* Ba8AuIn2 (C2/m), (110) surface, 11.2 Å film: r2SCAN vacuum work function 2.38 eV
* (010)-oriented Nb<sub>2</sub>SiTe<sub>4</sub> surface (P-1, No. 2): r2SCAN+rVV10 surface ionization potential (IP) 4.59 eV
* MgI2 on PbI2: r2SCAN+rVV10 interface binding energy 8.32 meV/Å², interlayer distance d 3.82 angstrom
* Zr<sub>1.5</sub>Ta<sub>1.5</sub>AlC<sub>2</sub> (P6<sub>3</sub>/mmc, No. 194), disordered solid solution: r2SCAN formation energy from the elements -0.75 eV per atom